Calculated properties

[r²SCAN] Cu2HgSiSe3S (Cm, no. 8): volume of the unit cell = 345.8 Å³, number of formula units Z = 2
[r²SCAN] ScNiSi (P-62m, no. 189): volume of the unit cell = 131.4 Å³, number of atoms in the cell = 9
[r2SCAN+rVV10] NiNTe (Immm): volume of the unit cell (12 atoms) = 251.2 Å³, volume per atom = 20.93 Å³
[HSE06] AgCd2AlTe4 (I-42m, no. 121): volume of the unit cell (16 atoms) = 528.4 Å³, volume per atom = 33.03 Å³
[rVV10] Te4AsP3S2 (Cm, no. 8): volume of the unit cell (Z = 2) = 540.1 Å³
[r²SCAN] NaLi2TaS4 (I-42m, no. 121): volume of the unit cell = 373.6 Å³, number of formula units Z = 2
[r²SCAN] Zr4InGe (P4/mcc, no. 124): volume of the unit cell (12 atoms) = 257.8 Å³
[r2SCAN+rVV10] Cd2Br3 (P-3m1, no. 164): volume of the unit cell = 319.6 Å³, number of formula units Z = 2, volume per atom = 31.96 Å³
[r2SCAN+rVV10] NiTi2S4 (C2/m): volume of the unit cell (Z = 2) = 224.3 Å³
[r²SCAN] RaSr3Pd2O4F4 (P4mm, no. 99): volume of the unit cell = 221.5 Å³, number of formula units Z = 1
[PBEsol] Ti6CoNi5 (C2/m): volume of the unit cell = 318.3 Å³, number of formula units Z = 2
[HSE12s] Rh5Cu2 (Immm): volume of the unit cell (Z = 2) = 183.1 Å³, volume per atom = 13.08 Å³
[r²SCAN] In4As2NP (Cm): volume of the unit cell = 386.0 Å³, number of atoms in the cell = 16
[r2SCAN+rVV10] AlPO4 (I-4, no. 82): volume of the unit cell (48 atoms) = 877.4 Å³
[PET-OMat-S (machine-learned potential)] EuBi3 (P4/mmm, no. 123): volume of the unit cell (4 atoms) = 127.2 Å³
[vdW-DF] LiCl (I4/mmm, no. 139): volume of the unit cell (Z = 4) = 175.6 Å³